## Lu3TiH8 (Pm-3m)
DFT (PBEsol) results
remark: doubtful
energy of mixing from LuH2 and TiH2 in the Fm-3m structure: 16.95 meV/atom